With PBE, we obtain for trigonal In₂AsSb in P3m1, no. 156 a volume of the conventional unit cell of 130.8 Å³ and a number of formula units Z of 1.
Calculations on orthoferrite SmFeO₃ in Pnma, no. 62 with r2SCAN0 yield a volume of the conventional unit cell of 229.6 Å³ and a number of atoms in the cell of 20.
Calculations on tetragonal Sr₂ZrSnO₆ in I4/m, no. 87 with r²SCAN yield a volume of the conventional unit cell of 271.8 Å³ and a number of formula units Z of 2.
With PBE, we obtain for hexagonal KVCl₃ in P6₃/mmc, no. 194 a volume of the conventional unit cell (Z = 2) of 255.2 Å³.